Computed values

formula & symmetry & case & theory & density of states within about 0.4 eV of the Fermi level [states/eV per atom] \\
\hline
V₄AuSiC₂ & P-6m2 & neutral C antisite on the Si site, 32-atom cell & r2SCAN meta-GGA & 0.647 \\
Zr₄NbAu₃ & P4/mmm & substitutional Pd impurity at the Au site (8-fold site), 1 in 12 & HSE06 hybrid DFT & 0.908 \\
Rh₅Pt₇ & C2/m & substitutional Al impurity at the Pt site (next to 6 Pt and 6 Rh), 1 in 21 & optB88-vdW & 1.470 \\
Sc₂TiGa₉ & P4/mmm & neutral Ga vacancy defect (site 1 of 4), 24-atom cell & r2SCAN+D3(BJ) & 0.331 \\